DFT results

Zn5Ge (space group C2/m) was studied in HSE, where its lowest Γ-point phonon frequency excluding acoustic modes (imaginary reported as negative) equals 69.03 cm^-1.